Computed values

Within r2SCAN, PaPt<sub>3</sub> (space group No. 194) is found to have a bulk modulus B of 219 GPa.